When Cu2ZnSiTe4 (I-42m) is measured, the band gap is 1.47 eV (tetragonal). When stannite-type Cu2ZnSiTe4 is calculated with r2SCAN, the band gap energy E_g (r2SCAN+rVV10, 300 K) is 0.43 eV.